crystal	space group	method	result
RbPtWO6 (rubidium platinum tungsten oxide)	Imma	hybrid DFT (HSE06)	sizes of the largest moments within atomic spheres (O) 0.55 μB; sizes of the largest moments within atomic spheres (Pt) 0.33 μB
Tl2MnBr5	Cm	hybrid DFT (HSE06)	sizes of the largest moments within atomic spheres (Mn) 3.94 μB
NaSrFeH6 (sodium strontium iron hydride)	F-43m	hybrid DFT (HSE06)	sizes of the largest moments within atomic spheres (Fe) 0.86 μB
Cs2K4Fe2O5 (cesium potassium iron oxide)	C2/m	hybrid DFT (HSE06)	sizes of the largest moments within atomic spheres (Fe) 3.24 μB; sizes of the largest moments within atomic spheres (O) 0.14 μB
CoZnGeO4	Cmcm	hybrid DFT (HSE06)	sizes of the largest moments within atomic spheres (Co) 2.63 μB
Na2CaFeCl6 (sodium calcium iron chloride)	P1	hybrid DFT (HSE06)	sizes of the largest moments within atomic spheres (Fe) 3.63 μB
HgZnCoF6 (mercury zinc cobalt fluoride)	P-31c	hybrid DFT (HSE06)	sizes of the largest moments within atomic spheres (Co) 2.66 μB
BiMnO4	Cmcm	hybrid DFT (HSE06)	sizes of the largest moments within atomic spheres (Mn) 1.58 μB